DFT results

rhombohedral AlCr₃VS₈ in No. 160 was studied in r2SCAN, where its specific isochoric heat capacity c_v at T = 298 K equals 0.573 J g⁻¹ K⁻¹. monoclinic PuTcF₇ in No. 4 was studied in r2SCAN+U, where its formation enthalpy equals -3.24 eV/atom. tetragonal Zr₂Rh in No. 139 was studied in RPA@r2SCAN, where its formation enthalpy equals -0.57 eV/atom. In4SbPBi2 in I-4 (+3% biaxial strain in the (001) plane) was studied in r2SCAN, where its lowest zone-center optical phonon frequency (negative if imaginary) equals 35.16 cm⁻¹. Within r2SCAN with spin–orbit coupling, cubic HfTiCoNi in No. 216 is found to have a Hf orbital moment for magnetization along the a axis of -0.003 μB, a Ti orbital moment for magnetization along the a axis of -0.028 μB, a Co orbital moment for magnetization along the a axis of 0.058 μB and a Ni orbital moment for magnetization along the a axis of 0.029 μB. tetragonal Ti₂Co₃NiAl₆ in No. 107 (6 GPa) was studied in HSE06, where its calculated bandgap equals 0.00 eV. Within a dielectric-dependent hybrid with spin–orbit coupling, the YAlO₃/PbGeO₃ heterojunction grown on La₀.₅Y₀.₅AlO₃(001) is found to have a valence band discontinuity ΔE_v (positive if higher in YAlO₃) of -1.573 eV, a calculated band gap of YAlO₃ of 7.976 eV and a calculated band gap of PbGeO₃ of 0.929 eV. Within r2SCAN, Zn3TeS2 in Cc is found to have an occupation n_3p per S atom of 5.2 and a sulfur 3p band centre (filled states only, valence band top at zero) of -3.12 eV. tetragonal SrScS₂F in No. 123 was studied in r2SCAN, where its shear modulus G equals 46.2 GPa, its Young's modulus (Y) equals 116 GPa, its lateral contraction ratio ν equals 0.25, its calculated density equals 3.46 g/cm³, its inverse volume compressibility equals 78.5 GPa and its elastic anisotropy (universal index) equals 0.66. trigonal Ni₉Te₂S₄ in No. 150 was studied in r2SCAN, where its calculated density equals 6.91 g/cm³, its energy relative to competing phases equals 28 meV/atom, its cohesive energy (E_coh) equals 4.20 eV/atom and its N(E_F) equals 0.45 per eV per atom. TiV2Se6 in C2/m was studied in r2SCAN+rVV10, where its formation enthalpy equals -0.99 eV/atom. Within r2SCAN, LiGaGe in P63mc is found to have an electronic density of states at the Fermi level N(E_F) of 0.010 per eV per atom.